Computed values

Rb (space group I4_1/amd, tetragonal) was studied in r2SCAN, where its average net Bader charge per Rb atom equals 0.00 e. MoRhPdPt (space group P4mm) was studied in r2SCAN, where its average net Bader charge per Mo atom equals 0.90 e, its average net Bader charge per Rh atom equals -0.35 e, its average net Bader charge per Pd atom equals -0.05 e and its average net Bader charge per Pt atom equals -0.50 e.